Computed values

At the PBEsol+U+SOC level, the (010) surface of ZnVO3 in Cmcm (5.1 Å film) shows a magnetic moment per atom of 0.2 Bohr magnetons per atom. According to r2SCAN+U, Nb3W(PO4)6 in R3, #146 has a pressure coefficient of the band gap dE_g/dP of 18.0 meV/GPa, a calculated band gap volume deformation potential of -1.12 eV, a calculated logarithmic volume derivative of the minimum direct bandgap of -1.07 eV, a fractional change in magnetic moment per fractional change in volume of 0.04 and a bulk modulus (K) of 62.2 GPa. According to DFT (r2SCAN), La2Al3Si in Pmm2, #25 has a distance between the nearest aluminum and silicon atoms of 2.47 Å, a smallest aluminum–aluminum separation d_min of 2.52 Å, a distance between the nearest lanthanum and aluminum atoms of 3.31 Å and a distance between the nearest lanthanum and silicon atoms of 3.32 Å. According to DFT (r2SCAN), Mg4Zn3 in R-3 has an average QTAIM atomic volume of Mg of 7.1 Å³ and an average QTAIM atomic volume of Zn of 32.7 Å³. At the MACE-MPA-0 (machine-learned potential) level, SrCuAgSiSSe3 in P1, #1 shows a minimum optical phonon frequency ω_min at the Γ point (imaginary modes negative) of 31.64 1/cm. According to r2SCAN+U, Zn2V3O8 in C2/m has a pressure coefficient of the band gap dE_g/dP of -6.6 meV/GPa, a calculated band gap volume deformation potential of 1.03 eV, a calculated logarithmic volume derivative of the minimum direct bandgap of 1.05 eV, a fractional change in magnetic moment per fractional change in volume of 0.45 and a bulk modulus (K) of 156 GPa. At the DFT (r2SCAN) level, YPd7Ge2 in I4/mmm, #139 shows a C_abs/V of a small sphere in water (400–700 nm) of 14 μm²/μm³ and a C_abs/V of a small sphere in water (700–1350 nm) of 6.1 μm²/μm³. According to r2SCAN+rVV10, Si3Ge(112) [diamond structure (110)] on top of GaAs(110) has a W_sep of 2.35 J m-2, a shortest interatomic distance across the interface of 2.39 Å and an interface dipole barrier of 0.224 eV.